Calculated properties

Compound & Space group & System & Theory & Remark & Result \\
\hline
Ge & - & H_i-V_Ge pair & HSE06 & another spin is within 0.1 eV & M_tot (q = -1) 0 μB \\
ScRuSn & I4/mmm & - & r²SCAN & metallic, and in good metals electrons carry most of the heat & Pugh's ductility index (B/G) 2.08; P-wave velocity V_P 4.61 km/s; S-wave velocity V_S 2.50 km/s; average acoustic velocity 2.78 km/s; characteristic Debye temperature Θ 304 K; minimum phonon thermal conductivity 0.72 W m-1 K-1 \\
L12 YPd3 & - & - & r²SCAN & - & energy below which phonons contribute half of the electrical resistivity at 77 K 13 meV \\
Al(OH)2Br·2H2O & C2/c & holes & r2SCAN + spin-orbit coupling & The holes are so heavy that they may hop rather than move in bands, which the calculation assumes & maximum power factor divided by relaxation time at 300 K 3.7 ×10¹⁰ W/(m K² s); maximum power factor divided by relaxation time at 600 K 4.3 ×10¹⁰ W/(m K² s); maximum power factor divided by relaxation time at 900 K 4.2 ×10¹⁰ W/(m K² s) \\